Computed values

- Li₂PdO₂ in Immm: r2SCAN 4d-projected electron count per Pd site in the occupied bands 8.6, band center ε_4d − E_VBM of occupied Pd states -2.23 eV, 2p-projected electron count per O site in the occupied bands 5.2, band center ε_2p − E_VBM of occupied O states -3.58 eV
- Cu₂CdSiTeSe₃ in Cm: r2SCAN with spin–orbit coupling (remark: The undoped crystal's own electrons and holes change the coefficient by 10 μV/K or more up to 10¹⁸ per cm³ at 600 K and up to 10¹⁹ at 900 K, and the second set's often at heavier doping and lower temperature too. Those values, of which some even have their sign reversed, hang on the gap, and on giving electrons and holes the same relaxation time. r2SCAN usually makes a gap too narrow. HSE06 gives these bands a gap of 1.28 eV) thermopower S (undoped, T = 600 K) -384 uV/K, thermopower S (undoped, T = 900 K) -262 uV/K